Simulation summary

r²SCAN predicts that orthorhombic TiZnInGa (space group Pmmm) has a plasma frequency of 4.92 eV, a rms Fermi velocity of 7.29 ×10⁵ m/s, a resistivity times mean free path of 15.8 ×10⁻¹⁶ Ω m², a lowest plasma frequency of 4.68 eV, a highest plasma frequency of 5.06 eV and a resistivity times mean free path along best axis of 14.9 ×10⁻¹⁶ Ω m².